According to GGA-PBE, Cs2BaEuI6 in P31c has a largest atomic moment of 6.91 μB, a magnetisation of 0.14 T and a lead of parallel spins over the best other order of 0.0 meV per magnetic atom.

According to r²SCAN, Mg7Fe3O10 in P-3m1 has a largest atomic moment of 3.54 μB, a magnetisation of 0.31 T, a size of the spin polarisation at Fermi level of 76 % and a lead of parallel spins over the best other order of -57 meV per magnetic atom.